First-principles data

formula  space group  theory  minimum Cr–Ga interatomic distance [angstrom]  minimum Ir–Ga interatomic distance [angstrom]
CrIrGa2  Fm-3m  r²SCAN  2.63  2.63